Formula & Symmetry & Functional & Largest magnetic moment from the spin density integrated over an atomic sphere [μ_B] \\
\hline
Nb2FeSi2 & #12 & r²SCAN & 1.15 \\
Cs3Ac2NpSe6 & #12 & r2SCAN+rVV10 & 3.77 \\